Simulation summary

1. GaGeTe₃ (Cmc2₁): r²SCAN+rVV10 nearest neighbours (Ga–Te) 2.60 Å, nearest neighbours (Ge–Te) 2.83 Å
2. AgPbOBr (P4/nmm): r²SCAN+rVV10 (remark: has imaginary modes; without LO-TO splitting) highest zone-center phonon frequency 491 cm-1
3. Sn₆SiO₈ (F4̄3m): LDA (remark: doubtful: it includes the strain energy of another functional's geometry) formation energy -1.80 eV/atom
4. Mg₂Pt₃Au₃ (Pmmm): r2SCAN mean Bader basin volume (Mg) 5.2 Å³, mean Bader basin volume (Pt) 20.0 Å³, mean Bader basin volume (Au) 19.4 Å³
5. Mn₂FePtPd₂ (P4mm), -1.5% axial strain in the [110] direction: PBEsol (remark: not the ground state) net magnetic moment 1.97 μB/atom
6. C₁₆H₁₅CdClN₂O₂S (P1̄): r²SCAN+rVV10 mean Bader basin volume (N) 16.9 Å³, mean Bader basin volume (H) 6.3 Å³, mean Bader basin volume (Cd) 15.9 Å³, mean Bader basin volume (C) 10.1 Å³, mean Bader basin volume (O) 14.2 Å³, mean Bader basin volume (S) 32.0 Å³
7. Ba₅Ru₂O₁₀ (C222₁): r2SCAN highest phonon frequency 735 cm-1, mean phonon frequency 272 cm-1, Debye temperature of the mean phonon frequency 522 K, widest phonon gap 24 cm-1, zero point energy 50.6 meV/atom, isochoric specific heat at 298 K 0.338 J/(g K)
8. V₂Mn₃CoSn₂ (R3m): r²SCAN+rVV10 (remark: doubtful: the average over energy may be far from the value at the Fermi level itself, and can even change the other way) density of states within about 0.2 eV of the Fermi level 0.197 states/eV per atom
9. CaLa₂GeO (P4/mmm): SevenNet-l3i5 (machine-learned potential) formation energy -1.52 eV/atom
10. ZnBeTe2 (I-42d), (110) surface, atoms: as cut: HSE06, as a correction to r²SCAN+rVV10 surface ionisation energy by HSE06 5.21 eV, surface electron affinity by HSE06 2.53 eV
11. La₆InAgZn₄ (I4/mmm), -2.4% axial strain in the [001] direction: HSE06 volume 27.8 Å³/atom
12. a-Ga₂O₃-SiO₂-In₂O₃-ZnO (36.6 mol% SiO₂, 10.7 mol% ZnO and 6.1 mol% In₂O₃, balance Ga₂O₃): r2SCAN (remark: a learned potential made the glass) static dielectric constant 9.011
13. CeSeF (P4/nmm): r2SCAN distance to the next valence band of its spin 1.00 eV
14. Pd5AuAs (P4/mmm): rMS-RPBEl density of states within about 0.4 eV of the Fermi level 0.573 states/eV per atom
15. KGaP₄O₁₂ (C2/m): r2SCAN mean electron effective mass 0.61 m_e
16. monoclinic lanthanum orthotantalate, Pb replacing Ta, doped with 25% lead: LDA net spin moment of the cell 0.999 μB, largest spin moment on one atom 0.327 μB
17. Mg₂Pb₄TeSSe₄ (C2/m): PET-MAD-S 1.6 (machine-learned potential) (remark: without LO-TO splitting) highest zone-center phonon frequency 208 cm-1
18. Cu (100)/NaI (100) interface: r²SCAN+rVV10 with HSE06 band edges (remark: this method failed a lab check: a barrier's change between two metals on one substrate) electron barrier 1.72 eV, hole barrier 2.75 eV
19. Sr2Pt6AlP (R-3m): r2SCAN elastic constant (C11) 177 GPa, elastic constant (C12) 89.9 GPa, elastic constant (C13) 110 GPa, elastic constant (C33) 139 GPa, elastic constant (C44) 24.7 GPa, elastic constant (C14) -10.1 GPa
20. AlP (110) grown on Si₃Ge (112) [diamond structure (110)]: r²SCAN+rVV10 with HSE06 band edges (remark: not checked against measurements) valence offset (film less substrate) -1.42 eV, conduction offset (film less substrate) 0.02 eV
21. GaSeI (Pca2₁): r²SCAN+rVV10 mean electron effective mass 0.46 m_e
22. Ra₂US₄ (Pbam): r²SCAN+rVV10 energy above hull 25 meV/atom, cohesive energy 5.22 eV/atom, density 6.24 g/cm³, formation energy with spin-orbit coupling -2.126 eV/atom
23. Tl2O (R-3m): HSE06+D3(BJ) calculated band gap 1.04 eV
24. KFe2S3 (Cmcm): r2SCAN elastic constant (C44) 5.7 GPa, elastic constant (C55) 11.7 GPa, elastic constant (C66) 10.3 GPa
25. a-Ta₂O₅-HfO₂-ZrO₂-Nb₂O₅ (39.4 mol% HfO₂, 14.6 mol% ZrO₂ and 5.8 mol% Nb₂O₅, balance Ta₂O₅): r²SCAN+rVV10 (remark: a learned potential made the glass) Cahill-Pohl minimum thermal conductivity at 300 K 0.79 W/(m K), Cahill-Pohl minimum thermal conductivity at high temperature 0.86 W/(m K), longitudinal speed of sound 4.18 km/s, transverse speed of sound 2.29 km/s
26. TiO₂ (101) (I4₁/amd) grown on K₂S₃ (100): r²SCAN+rVV10 with HSE06 band edges valence offset (film less substrate) -2.84 eV, conduction offset (film less substrate) -1.61 eV
27. NaNi₄P₂ (P4₂/mnm): r2SCAN bulk modulus 158 GPa
28. Ti₃C₂N (Immm): r2SCAN electron phonon coupling lambda 0.38, three lowest branches share of lambda 23 %, superconducting temperature 0.53 K, superconducting temperature anisotropic 0.57 K, superconducting temperature by McMillan's formula 0.62 K, superconducting temperature by Allen and Dynes formula 0.62 K
29. V₂AlC on top of AlGaN₂ (101̄0): r²SCAN with HSE06 band edges (remark: this method failed its lab check) electron barrier 1.72 eV, hole barrier 2.46 eV
30. a-Sr₀.₂Ti₀.₂O₀.₆, In replacing Sr, mean across sites: HSE06 (remark: this method failed its lab check; a learned potential made the glass) effective correlation energy U (charge 0) -0.83 eV
31. Si(001)/Sc₃Si₅(112̄0) heterointerface with Te atoms occupying Si sites, 1.12×10¹⁴/cm²: r2SCAN (remark: a lone dopant may differ; an idealized interface; this method failed its lab check) energy relative to the main interface site (in place of Si, in the third atomic layer of Sc3Si5) 0.00 eV, energy relative to the main interface site (in place of Si, in the fourth atomic layer of Sc3Si5) 0.42 eV, energy relative to the main interface site (in place of Si, in the interior of Sc3Si5) 0.41 eV
32. Y₃Pd₂Sn₃ (P6̄2m): r2SCAN states at Fermi level with spin-orbit coupling 0.46 per eV per atom